DFT results

rhombohedral CsEuS$_2$ (No. 166) by r²SCAN+rVV10 -> total magnetic moment per atom 1.50 Bohr magnetons per atom
monoclinic Na$_6$CrFeSi$_2$C$_2$O$_{14}$ (No. 6) by AM05 (remark: not the ground state) -> total magnetic moment per atom 0.31 Bohr magnetons per atom
CuPt2O6 (Pnnm) by r²SCAN -> total magnetic moment per atom 0.33 Bohr magnetons per atom
Rb3Cu2VCl9 (P-3m1) by r²SCAN+U+rVV10 -> total magnetic moment per atom 0.20 Bohr magnetons per atom